Calculated properties

Nb$_2$Ni$_2$Y (I4/mmm) by N12 -> unit cell volume 174.2 Å³, number of atoms in the cell 10
InGaAsP (Cc) by PBEsol -> unit cell volume 381.8 Å³, number of formula units Z 4, volume per atom 23.86 Å³